Computed values

We ran r2SCAN on Pt3HgIn2 (P4/mmm, #123) and found that its softest optical mode frequency at q = 0 (negative if unstable) is 36.68 1/cm.
When SiGe5 (Imm2) is calculated with LDA, the softest optical mode frequency at q = 0 (negative if unstable) is 82.93 1/cm.